{"compound": "MgOF", "space_group": "C2/m, no. 12", "method": "SevenNet-0 (machine-learned potential)", "E_f [eV atom⁻¹]": -2.5}
{"compound": "Sc₃N₂", "space_group": "R3̄m, no. 166", "method": "r2SCAN", "E_f [eV atom⁻¹]": -1.7}
{"compound": "CaLa₂PdIn₃Ge₂", "space_group": "Amm2, no. 38", "method": "r2SCAN", "E_f [eV atom⁻¹]": -0.8}
{"compound": "B3 magnesium selenide", "lab value": "MgSe (phase not stated): formation enthalpy -65.2 kcal/mol, or -1.41 eV/atom (298 K)", "method": "RPA@r2SCAN", "E_f [eV atom⁻¹]": -1.5}
{"compound": "LiRh₂NiC", "space_group": "P4/mmm, no. 123", "method": "PBEsol", "E_f [eV atom⁻¹]": -0.1}
{"compound": "LiMgTi₂NbC₂O₃", "space_group": "R3m, no. 160", "method": "r2SCAN", "E_f [eV atom⁻¹]": -2.0}
{"compound": "HgZnCl2", "space_group": "I4/mcm", "method": "r2SCAN+rVV10", "E_f [eV atom⁻¹]": -0.9}
{"compound": "CaCo2GeN", "space_group": "Cmcm", "method": "r2SCAN", "E_f [eV atom⁻¹]": -0.5}
{"compound": "BeHg2Zn2Te5", "space_group": "R3m", "method": "PET-MAD-S 1.6 (machine-learned potential)", "E_f [eV atom⁻¹]": -0.4}
{"compound": "BaNiSnGe2", "space_group": "I4mm", "method": "r2SCAN", "E_f [eV atom⁻¹]": -0.4}
{"compound": "Cu5FeSc2Ga3AlO13", "space_group": "P3m1", "method": "r2SCAN+U", "E_f [eV atom⁻¹]": -2.1}
{"compound": "C₁₀H₈N₂O₄Zn", "space_group": "P1̄, no. 2", "method": "r2SCAN+rVV10", "E_f [eV atom⁻¹]": -0.3}
{"compound": "TiIn", "space_group": "Pmma, no. 51", "method": "HSE06", "remark": "doubtful: it includes the strain energy of another functional's geometry", "E_f [eV atom⁻¹]": -0.1}
{"compound": "TaPd₁₂", "space_group": "Im3̄, no. 204", "method": "r2SCAN", "E_f [eV atom⁻¹]": -0.1}
{"compound": "Sb₃AsS₆", "space_group": "Pmc2₁, no. 26", "method": "r2SCAN+rVV10", "E_f [eV atom⁻¹]": -0.3}
{"compound": "TiVMo₂N₄", "space_group": "P3m1, no. 156", "method": "LDA", "remark": "doubtful: it includes the strain energy of another functional's geometry", "E_f [eV atom⁻¹]": -1.2}
{"compound": "Au₅GeBi", "space_group": "P4/mmm, no. 123", "method": "r2SCAN", "E_f [eV atom⁻¹]": 0.1}
{"compound": "ordered Cd₀.₇₅Hg₀.₂₅SbAs₀.₅P₀.₅", "space_group": "Cm, no. 8", "method": "HSE06", "E_f [eV atom⁻¹]": 0.1}
{"compound": "Li₃InSc₈Ni₄", "space_group": "I4/mmm, no. 139", "method": "r2SCAN", "E_f [eV atom⁻¹]": -0.3}
{"compound": "MoTaC₂", "space_group": "P6₃/mmc, no. 194", "method": "LDA", "E_f [eV atom⁻¹]": -0.2}
{"compound": "SbScSeTe₂", "space_group": "R3m, no. 160", "method": "MACE-MPA-0 (machine-learned potential)", "remark": "doubtful: it includes the strain energy of another functional's geometry", "E_f [eV atom⁻¹]": -0.8}
{"compound": "YMgAuO₃", "space_group": "P2₁/c, no. 14", "method": "r2SCAN", "E_f [eV atom⁻¹]": -2.5}
{"compound": "Li₃Rh₂Zn", "space_group": "Fddd, no. 70", "method": "r2SCAN", "E_f [eV atom⁻¹]": -0.2}
{"compound": "Ba₂MgSb₂", "space_group": "P3̄m1, no. 164", "method": "HSE06", "E_f [eV atom⁻¹]": -0.8}